First-principles data

At the r2SCAN level, Ag5Cr2F12 (C2/m) shows a unit cell volume of 543.4 Å³ and a number of atoms in the cell of 38.